{"compound": "tetragonal Cr4Ru", "space_group": "I4/m", "system": "-1% isotropic strain within the (001) plane", "method": "MS-PBEl", "atomic volume [Å3/atom]": 11.6}